First-principles data

rev-vdW-DF2 predicts that inverse perovskite La3InN has a unit cell volume (5 atoms) of 136.5 Å³. PBE+D3(BJ) predicts that HfWS2Se2 (P3m1) has a unit cell volume of 123.0 Å³, a number of atoms in the cell of 6 and a volume per atom of 20.50 Å³. PBEsol gives In2Ga3AlAs6 (Cm) a unit cell volume of 587.0 Å³ and a number of atoms in the cell of 24. r2SCAN+rVV10 predicts that CePuBr4 (P2/m) has a unit cell volume (6 atoms) of 192.3 Å³. r2SCAN gives Ca3Ag4Au3 (P21/m) a unit cell volume of 430.6 Å³, a number of atoms in the cell of 20 and a volume per atom of 21.53 Å³. PBE gives Sr2CuWS6 (Fm-3m) a unit cell volume (40 atoms) of 867.5 Å³ and a volume per atom of 21.69 Å³. r2SCAN gives PbSn(BO3)2 (R-3) a unit cell volume (hexagonal axes, 30 atoms) of 363.6 Å³ and a volume per atom of 12.12 Å³. SevenNet-l3i5 (machine-learned potential) predicts that TaNbO4 (Cmmm) has a unit cell volume of 146.2 Å³ and a number of formula units Z of 2.